First-principles data

crystal & space group & functional & result \\
\hline
monoclinic La(SeO$_{3}$)$_{2}$ & No. 15 & r2SCAN & unit cell volume (36 atoms) 555.1 Å³; volume per atom 15.42 Å³ \\
triclinic Sr$_{7}$La$_{5}$Os$_{4}$O$_{24}$ & No. 1 & r2SCAN & unit cell volume 591.2 Å³; number of atoms in the cell 40 \\